Calculated properties

compound  symmetry  system  theory  calculated E_g [eV]  measured
Nb3W2Mo3 intermetallic  #71  (001) in-plane biaxial strain of +2%  hybrid DFT (HSE06)  0.00  -
KMgP3O9  #188  -  DFT (r2SCAN)  5.83  -
GeMoO2  #13  -  hybrid DFT (HSE06)  0.00  -
Ra2AuInO4 (radium gold indium oxide)  #123  (110) in-plane biaxial strain of +0.75%  DFT (PBEsol)  1.16  -
Li2CaI4  Cmmm  -  hybrid DFT (HSE06)  4.92  -
Ba2ZnV2O8  P21/c  -  DFT (PBEsol)  3.52  -
Co3AgCu4 intermetallic  #8  +1.12% [100]/[010] shear strain  DFT (r2SCAN)  0.00  -
CsCl-type TiAu  -  P = 5 GPa  AM05  0.00  -
dibarium trisilicate  #4  (001) in-plane biaxial strain of +0.75%  DFT (r2SCAN)  5.17  -
Hg5ZnSe2Te4  P3m1  -  hybrid DFT (HSE06)  0.00  -
CsCeMnSe3 (cesium cerium manganese selenide)  #63  -  hybrid DFT (HSE06)  2.96  -
PbSb2O6-type CaSb2O6  P-31m  -  GW (G0W0@r2SCAN)  5.59  band gap 3.6 eV (layered structure)